Simulation summary

## La3BiTe3 (R-3), mobile holes (h⁺)
HSE06 with spin–orbit coupling results
300 K Seebeck coefficient when doped to 1e+18 carriers per cubic centimeter: 484 μV K⁻¹
300 K Seebeck coefficient when doped to 1e+19 carriers per cubic centimeter: 291 μV K⁻¹
300 K Seebeck coefficient when doped to 1e+20 carriers per cubic centimeter: 127 μV K⁻¹
300 K Seebeck coefficient when doped to 1e+21 carriers per cubic centimeter: 18 μV K⁻¹

## Sr2Mg2As3 (C2/m), electrons as charge carriers
r2SCAN with spin–orbit coupling results
remark: The undoped crystal's own electrons and holes change the coefficient by 10 μV/K or more up to 10¹⁸ per cm³ at 600 K and up to 10¹⁹ at 900 K, and the second set's often at heavier doping and lower temperature too. Those values hang on the gap, and on giving electrons and holes the same relaxation time. r2SCAN usually makes a gap too narrow. HSE06 gives these bands a gap of 1.00 eV
300 K Seebeck coefficient when doped to 1e+18 carriers per cubic centimeter: -513 μV K⁻¹
300 K Seebeck coefficient when doped to 1e+19 carriers per cubic centimeter: -316 μV K⁻¹
300 K Seebeck coefficient when doped to 1e+20 carriers per cubic centimeter: -129 μV K⁻¹

## ordered Mg0.5Hg0.5S (Cm), electrons as charge carriers
r2SCAN with spin–orbit coupling results
300 K Seebeck coefficient when doped to 1e+18 carriers per cubic centimeter: -292 μV K⁻¹
300 K Seebeck coefficient when doped to 1e+19 carriers per cubic centimeter: -120 μV K⁻¹
300 K Seebeck coefficient when doped to 1e+20 carriers per cubic centimeter: -33 μV K⁻¹

## SbO2 (Pna21), electrons as charge carriers
r2SCAN with spin–orbit coupling results
300 K Seebeck coefficient when doped to 1e+18 carriers per cubic centimeter: -527 μV K⁻¹
300 K Seebeck coefficient when doped to 1e+19 carriers per cubic centimeter: -331 μV K⁻¹
300 K Seebeck coefficient when doped to 1e+20 carriers per cubic centimeter: -146 μV K⁻¹
300 K Seebeck coefficient when doped to 1e+21 carriers per cubic centimeter: -33 μV K⁻¹

## LiHSO4 (P21/c), electrons as charge carriers
r2SCAN with spin–orbit coupling results
300 K Seebeck coefficient when doped to 1e+18 carriers per cubic centimeter: -429 μV K⁻¹
300 K Seebeck coefficient when doped to 1e+19 carriers per cubic centimeter: -236 μV K⁻¹
300 K Seebeck coefficient when doped to 1e+20 carriers per cubic centimeter: -81 μV K⁻¹